Calculated properties

When tetragonal TiTa2Nb5 (I4/mmm) is calculated with r²SCAN, the electronic DOS at the Fermi energy is 1.54 per eV per atom.

We ran HSE06+D3(BJ) on monoclinic C6H5N3OS (P2_1) (external pressure of 6 GPa) and found that its theoretical minimum vertical band gap is 3.336 eV.

When tetragonal Ba2RhAuGe (P4/nmm) is calculated with r²SCAN, the Ba 5d contribution to N(EF) in states per eV per Ba atom is 0.68, the Rh 4d contribution to N(EF) in states per eV per Rh atom is 0.91, the Au 5d contribution to N(EF) in states per eV per Au atom is 0.022, the Ge 4s contribution to N(EF) in states per eV per Ge atom is 0.032 and the Ge 4p contribution to N(EF) in states per eV per Ge atom is 0.42.

When melt-quenched amorphous Si0.58Al0.24Y0.18O1.634N0.104 is calculated with a learned potential, the mass density is 2.972 g/cc, the number density of atoms is 73.859 atoms/nm³ and the mean cationic coordination number is 4.488.

We ran r2SCAN+U on tetragonal CsBa2Cr2F11 (001) (I4/mmm) (Cr termination above 4 F and, on the other side, CsF termination above Cr) and found that its surface energy averaged over both terminations is 0.47 J m-2, its offset of occupied surface levels above the VB edge is 0.58 eV, its empty surface state depth below EC is 1.26 eV and its azimuthally averaged mean surface stress (tensile > 0) is -0.1 N/m.

We ran MACE-MPA-0 (machine-learned potential) on rhombohedral Rh3Ni (R-3m) and found that its cell volume per atom is 13.5 Å3/atom.

We ran r2SCAN+rVV10 with HSE06 band edges on a HfSe2/PtSSe heterobilayer and found that its conduction-band offset (HfSe2 minus PtSSe) is -0.827 eV.

We ran r²SCAN on half-Heusler TiFeSb and found that its bulk modulus B0 is 102 GPa.

When Pm2UO6 (Immm) is calculated with r2SCAN shifted to the HSE06 gap (remark: 4f levels left out), the photon energy at which the direct absorption coefficient reaches 1 μm⁻¹ is 3.70 eV, the theoretical blueshift of the absorption onset from the bandgap is 0.57 eV, the photon energy at which the direct absorption coefficient reaches 10 μm⁻¹ is 3.95 eV, the coefficient of direct absorption for 589 nm light is 0.00 per μm and the η_max of an ideal 0.5 μm thick solar cell (direct transitions only) is 0.9 %.

When CuNiHfO4 (P4/nmm) is calculated with r2SCAN+U (remark: the magnetic order is undecided), the site magnetic moment (max.) is 1.54 μ_B, the Js is 0.15 T, the absolute spin polarisation at the Fermi level is 100 % and the magnetic energy difference ΔE = E_other − EFM (lowest-energy other order) is -9 meV per magnetic atom.

When cubic KNbN2 (Fd-3m) is calculated with LDA, the theoretical minimum vertical band gap is 1.265 eV.

When Dy3CuSnS7 (P63) is calculated with r²SCAN, the maximum polar-mode LO frequency ωLO is 398 cm-1.